DFT results

MgGa2O4 [R3m] / MACE-MPA-0 (machine-learned potential) / cell volume (hexagonal axes) 447.1 Å³ / number of formula units Z 6
columbite CaNb$_{2}$O$_{6}$ / MS2 / cell volume 452.2 Å³ / number of atoms in the cell 36 / volume per atom 12.56 Å³